crystal & space group & system & functional & remark & result \\
\hline
CaCu5-type NdPt5 & - & - & DFT-r2SCAN & - & elastic constant (C11) 297 GPa; elastic constant (C12) 149 GPa; elastic constant (C13) 138 GPa; elastic constant (C33) 369 GPa; elastic constant (C44) 73.4 GPa \\
Ti5Nb2 & C2/c & - & DFT-r2SCAN & - & nearest neighbours (Nb–Nb) 2.76 Å; nearest neighbours (Ti–Ti) 2.76 Å; nearest neighbours (Ti–Nb) 2.77 Å \\
SrS2 & I4/mcm & substitutional P on the S site (P_{S}), in the growth limit that most favours this defect & r²SCAN with HSE06 band edges & further charges may be stable & formation energy with Fermi level in mid gap 3.05 eV \\
Ta3B2 & P4/mbm & at 600 K & DFT-r2SCAN & metallic, and in good metals electrons carry most of the heat; by r2SCAN, their part is 79 W/(m K) at 300 K; the lattice part leaves out scattering by electrons, so may be too high & lattice thermal conductivity (a) 58 W/(m K); lattice thermal conductivity (b) 58 W/(m K); lattice thermal conductivity (c) 81 W/(m K) \\
Co3IrSi2 & Pmc2_1 & - & DFT-HSE06 & - & computed band gap 0.00 eV \\
Ca5(BO3)3F & Cm & - & DFT-r2SCAN & signs depend on the cell's orientation & Pockels coefficient (r62) -0.42 pm/V; Pockels coefficient (r21) -0.29 pm/V; Pockels coefficient (r23) -0.22 pm/V; Pockels coefficient (r53) -0.10 pm/V \\
kesterite Cu2ZnGeS4 & - & gap: G0W0, wavelength: 248, thickness: 500 & r²SCAN+rVV10 & - & computed Kane energy of the transition across the least direct gap 1.35 eV \\
NdZnSbO & P4/nmm & p-type carriers & r²SCAN + spin-orbit coupling & The undoped crystal's own electrons and holes change the coefficient by 10 μV/K or more up to 10¹⁸ per cm³ at 300 K, up to 10¹⁹ at 600 K and up to 10²⁰ at 900 K, and the second set's often at heavier doping and lower temperature too. Those values, of which some even have their sign reversed, hang on the gap, and on giving electrons and holes the same relaxation time. r2SCAN usually makes a gap too narrow. In the DFT code and without spin-orbit coupling, HSE06 gives these bands a gap of 0.83 eV & Seebeck coefficient at 300 K (doping 1e+18 per cm³) 397 μV/K; Seebeck coefficient at 300 K (doping 1e+19 per cm³) 224 μV/K; Seebeck coefficient at 300 K (doping 1e+20 per cm³) 107 μV/K; Seebeck coefficient at 300 K (doping 1e+21 per cm³) 43 μV/K \\
V5S8 & C2/m & - & DFT-r2SCAN & - & rms displacement along one axis at 298 K (V) 0.077 Å; rms displacement along one axis at 298 K (S) 0.077 Å \\
Ba2Bi2O7 & Imma & at 300 K & DFT-r2SCAN & - & frequency below which heat is carried in 100 nm grains (50%) 63 cm-1; frequency below which heat is carried in 100 nm grains (90%) 250 cm-1 \\
BaLaAgS3 & Cmcm & holes & HSE06 + spin-orbit coupling & - & highest power factor over relaxation time (300 K) 11 ×10¹⁰ W/(m K² s); highest power factor over relaxation time (600 K) 27 ×10¹⁰ W/(m K² s); highest power factor over relaxation time (900 K) 40 ×10¹⁰ W/(m K² s) \\
Mn2NiPt8 & C2/m & - & DFT-r2SCAN & - & states at the Fermi level per eV per atom of its element (Mn 3d) 0.22; states at the Fermi level per eV per atom of its element (Ni 3d) 1.16; states at the Fermi level per eV per atom of its element (Pt 5d) 0.80 \\